Calculated properties

[r²SCAN+rVV10] CsNaLiAs [P21/m]: energy separation between the two highest valence bands = 0.16 eV
[r²SCAN+rVV10] amorphous Al0.73La0.16Ti0.11O1.555 (remark: a learned potential made the glass): harmonic heat capacity at 100 K = 0.202 J/g·K, harmonic heat capacity at 150 K = 0.332 J/g·K, harmonic heat capacity at 200 K = 0.444 J/g·K, harmonic heat capacity at 250 K = 0.534 J/g·K, harmonic heat capacity at 300 K = 0.604 J/g·K, harmonic heat capacity at 400 K = 0.698 J/g·K
[r2SCAN meta-GGA] CaCuSF [P4/nmm, No. 129]: specific heat capacity at constant volume cV (T = 298 K) = 0.588 J/g·K
[r2SCAN meta-GGA] La-Cu-Zn compound La5Cu2Zn [I4/mcm, No. 140]: number of 5d electrons per lanthanum atom in filled states = 2.5, centroid of the occupied La 5d PDOS (EF = 0) = -1.31 eV, number of 4f electrons per lanthanum atom in filled states = 0.1, centroid of the occupied La 4f PDOS (EF = 0) = -1.08 eV, number of 3d electrons per copper atom in filled states = 9.6, centroid of the occupied Cu 3d PDOS (EF = 0) = -3.19 eV
[r2SCAN meta-GGA] yttrium rhodium tin germanide (Y3RhSn3Ge2) [P-62m, No. 189]: mean Y Bader volume = 16.8 Å³, mean Rh Bader volume = 21.7 Å³, mean Sn Bader volume = 25.3 Å³, mean Ge Bader volume = 27.7 Å³
[r2SCAN meta-GGA] NaSrSb [F-43m]: formation energy = -1.0 eV/atom
[r2SCAN meta-GGA] scandium niobium oxide (ScNb3O9) [P2_1/m, No. 11], (100) facet: specific surface energy = 0.5 J m⁻²
[r2SCAN meta-GGA] lanthanum aluminum oxide (LaAlO3) [P-1, No. 2]: energy above hull (E_hull) = 84 meV per atom, crystal binding energy relative to isolated atoms = 6.74 eV/atom, density = 5.10 g/cm^3; vs measured: LaAlO3 (rhombohedral perovskite, R-3c): density = 6.51 g/cm³
[r2SCAN meta-GGA] Na3HgF7 [Cm]: first-neighbor distance r(Hg–F) = 2.11 Å, first-neighbor distance r(Na–F) = 2.17 Å
[r2SCAN meta-GGA] double perovskite Sr2AlTaO6: effective LO phonon energy ħω_LO = 75 meV
[r2SCAN meta-GGA] ordered Sr0.8Ca0.2 [R-3m, No. 166] (remark: metallic, and in good metals electrons carry most of the heat): lower limit of lattice thermal conductivity = 0.24 W m-1 K-1
[r2SCAN meta-GGA] calcium manganese cobalt germanide (CaMnCoGe2) [I-4m2, No. 119]: log-log slope of magnetic moment versus volume = 1.47, bulk modulus = 74.2 GPa
[DFT (PBEsol)] MnCo3Al2 [P-3m1]: computed VBM–CBM gap = 0.0 eV
[r2SCAN meta-GGA] CaCuGe2O6 [P2_1/c, No. 14]: C44 = 56.7 GPa, C55 = 38.5 GPa, C66 = 58.1 GPa, C15 = -24.2 GPa, C25 = 9.4 GPa, C35 = -28.0 GPa
[r²SCAN with HSE06 band edges] iridium fluoride (IrF3) [R-3c, No. 167], V_Ir center, growth conditions giving the lowest defect formation energy: formation energy in the -3 charge state with the Fermi level at the valence band maximum = 6.93 eV
[r2SCAN meta-GGA] palladium aluminum oxide (PdAlO2) [P6_3/mmc, No. 194]: V/N = 10 Å³/atom
[r²SCANh] chalcopyrite CuInS2 [I-42d, No. 122], r2SCAN-optimized structure: computed VBM–CBM gap = 1.0 eV; vs measured: band gap = 1.55 eV (chalcopyrite, direct)
[r²SCAN+rVV10 with HSE06 band edges] zinc-blende ZnTe(110)/tetragonal CdZnTe2(100) [zincblende (110)] stack, coincidence cell 4 (remark: this method missed its lab check): Ev(ZnTe) - Ev(CdZnTe2) = -0.28 eV, Ec(ZnTe) - Ec(CdZnTe2) = 0.22 eV
[r2SCAN meta-GGA] NaCaSiO3(OH) [P21]: average on-site IFC (Na) = 56 N/m, average on-site IFC (Ca) = 144 N/m, average on-site IFC (H) = 176 N/m, average on-site IFC (Si) = 739 N/m, average on-site IFC (O) = 298 N/m
[r²SCAN with HSE06 band edges] potassium zinc fluoride (K3Zn2F7) [I4/mmm, No. 139], K_i center: E(+/0) - E_VBM = 6.50 eV, E_CBM - E(+/0) = 0.13 eV
[r²SCAN+rVV10] CuAsO3 [Pmma, No. 51]: log-log slope of magnetic moment versus volume = -0.16, bulk modulus = 53.2 GPa
[r²SCAN+rVV10] scandium molybdenum carbide (ScMoC2) [P6_3/mmc, No. 194], (11-20) facet, 6.2 Å slab: work function Φ = 3.8 eV
[r²SCAN+rVV10] chromium zirconium selenide (CrZr3Se8) [R-3m, No. 166]: C11 = 93.2 GPa, C12 = 24.6 GPa, C13 = 18.0 GPa, C33 = 35.3 GPa, C44 = 3.0 GPa, C14 = 0.3 GPa
[r2SCAN meta-GGA] LaPdO3 [Pnma], (001) surface, ending in 2 O over O: mean in-plane tensile surface stress = 0.9 N/m
[MS-PBEl] AgBrCl, V_Br^× center in a sheet, calculated in a cell of 36 atoms: work function Φ = 6.4 eV
[r2SCAN meta-GGA] Rb2ScSi4O10F [I4/m, No. 87]: energy above hull (E_hull) = 0.0 meV per atom, crystal binding energy relative to isolated atoms = 6.09 eV/atom, density = 3.17 g/cm^3
[r²SCAN+U] Bi2NiO6 [P42/mnm], (110) surface: energy of adsorption of CO at a metal or metalloid ion site = -0.43 eV
[HSE06 hybrid DFT] mercury tungsten oxide (HgW6O18) [P6, No. 168]: computed direct gap Eg^dir = 1.18 eV
[r2SCAN meta-GGA] AgZnGa4 [P2/c]: ħω_p (intraband, unscreened) = 7.43 eV, minimum unscreened plasma energy over polarizations = 6.40 eV, lowest plasmon excitation energy = 12.85 eV, −Re(ε)/Im(ε) at a wavelength of 633 nm = 0.93, fraction of incident sunlight absorbed by an opaque specimen = 17 %, visible light transmission (VLT) through a 10 nm film = 10 %
[r2SCAN meta-GGA] Lu-Zn compound LuZn2 [Imma, No. 74], (011) facet, outermost layer Zn, subsurface Lu: vertical relaxation of surface zinc (negative towards the centre of the slab) = -0.18 Å
[r2SCAN meta-GGA] yttrium manganese aluminum sulfide (Y3MnAlS7) [P6_3, No. 173], (10-10) facet, outermost layer a half-occupied layer of Mn, subsurface S, from the bulk band edges: surface ionization potential = 5.0 eV
[r2SCAN meta-GGA] vanadium germanide (V5Ge3) [P6_3/mcm, No. 193], (10-10) facet, outermost layer Ge, subsurface V: vertical relaxation of surface germanium (negative towards the centre of the slab) = 0.07 Å